According to r2SCAN, SrCa3N2Br2 [Pm] has a mean atomic volume of 21.4 Å³/atom. According to rVV10, WOF3 [Cmcm] has a mean atomic volume of 12.9 Å³/atom. At the PET-MAD-S 1.6 (machine-learned potential) level, InAl2 [P-3m1] (-1% biaxial strain in the (0001) plane) shows a mean atomic volume of 19.0 Å³/atom. According to PBEsol, Ta2Pd [P4/nmm, No. 129] (2 GPa) has a mean atomic volume of 16.4 Å³/atom.